Simulation summary

## InB4PSb4 in I-4
mBJ results
harmonic average of the effective mass of holes over crystal directions: 0.278 m0

## PbZn3Se4 in P-43m, #215
r²SCAN results
harmonic average of the effective mass of holes over crystal directions: 0.678 m0

## carbon diselenide (CSe2) in P4_2/mnm, #136, P = 1 GPa
LDA results
remark: doubtful
harmonic average of the effective mass of holes over crystal directions: 0.640 m0

## InB3N4 in P-4m2, #115
r²SCAN+D3(BJ) results
harmonic average of the effective mass of holes over crystal directions: 0.737 m0